At the HSE level, Zn<sub>3</sub>HfRh<sub>8</sub> (#156) shows a volume of the conventional unit cell (Z = 1) of 182.1 Å³.
At the HSE level, Rb2PdH4 (I4/mmm) shows a volume of the conventional unit cell of 304.3 Å³ and a number of atoms in the cell of 14.
At the r²SCAN level, GaPOS<sub>3</sub> (#1) shows a volume of the conventional unit cell (6 atoms) of 126.6 Å³.
At the r²SCAN level, Hf3ZrCN3 (Pm-3m) shows a volume of the conventional unit cell of 94.87 Å³, a number of formula units Z of 1 and a volume per atom of 11.86 Å³.
According to GGA-PBEsol, W<sub>2</sub>N (#194) has a volume of the conventional unit cell of 71.82 Å³ and a number of atoms in the cell of 6.
At the GGA-PBE level, CrWN<sub>2</sub> (#25) (remark: doubtful) shows a volume of the conventional unit cell (Z = 1) of 37.28 Å³.
At the GGA-PBEsol level, In<sub>2</sub>AuCoSb<sub>2</sub> (#166) shows a volume of the conventional unit cell (hexagonal axes, Z = 3) of 393.4 Å³ and a volume per atom of 21.85 Å³.
According to HSE, antifluorite Be<sub>2</sub>C has a volume of the conventional unit cell (12 atoms) of 79.84 Å³.
At the GGA-PBE level, K<sub>2</sub>RbSbCl<sub>6</sub> (#225) shows a volume of the conventional unit cell (40 atoms) of 1512 Å³.
According to r²SCAN+rVV10, C<sub>4</sub>H<sub>9</sub>N (#14) has a volume of the conventional unit cell (Z = 4) of 415.5 Å³.
According to r²SCAN+rVV10, C8H4ClNO2 (Pna21) has a volume of the conventional unit cell of 681.0 Å³ and a number of formula units Z of 4.
According to r²SCAN+rVV10, I<sub>2</sub>O<sub>5</sub> (#43) has a volume of the conventional unit cell (56 atoms) of 871.4 Å³.
According to r²SCAN, Mg<sub>2</sub>NiPdO<sub>6</sub> (#146) has a volume of the conventional unit cell (hexagonal axes) of 296.4 Å³ and a number of atoms in the cell of 30.
According to HISS, Y<sub>2</sub>In<sub>2</sub>AlN<sub>5</sub> (#166) has a volume of the conventional unit cell (hexagonal axes) of 367.4 Å³, a number of formula units Z of 3 and a volume per atom of 12.25 Å³.
According to r²SCAN+U, La<sub>2</sub>MnGeO<sub>6</sub> (#201) has a volume of the conventional unit cell of 492.0 Å³, a number of formula units Z of 4 and a volume per atom of 12.30 Å³.
According to r²SCAN, Li<sub>3</sub>Cu<sub>5</sub>O<sub>4</sub> (#5) has a volume of the conventional unit cell of 298.7 Å³, a number of formula units Z of 2 and a volume per atom of 12.45 Å³.
According to PBE+D3(BJ), VSSe (#156) has a volume of the conventional unit cell (Z = 3) of 156.4 Å³.
At the r²SCAN level, TaOsSb (#62) shows a volume of the conventional unit cell (12 atoms) of 219.1 Å³.
At the r²SCAN+rVV10 level, KBa<sub>4</sub>GaAs<sub>2</sub>Te<sub>3</sub> (#14) shows a volume of the conventional unit cell of 1703 Å³, a number of atoms in the cell of 44 and a volume per atom of 38.71 Å³.
According to GGA-PBEsol, B2 TaRu has a volume of the conventional unit cell of 30.96 Å³ and a number of atoms in the cell of 2.
According to HSE, TaWN<sub>2</sub> (#44) has a volume of the conventional unit cell of 165.4 Å³, a number of atoms in the cell of 16 and a volume per atom of 10.34 Å³.
According to r²SCAN, Na<sub>4</sub>BeN<sub>2</sub> (#166) has a volume of the conventional unit cell (hexagonal axes) of 305.1 Å³ and a number of formula units Z of 3.
At the r²SCAN+U level, SrVF<sub>5</sub> (#14) shows a volume of the conventional unit cell (Z = 8) of 750.4 Å³ and a volume per atom of 13.40 Å³.
At the r²SCAN level, hcp Nb (P63/mmc) shows a volume of the conventional unit cell (2 atoms) of 37.04 Å³.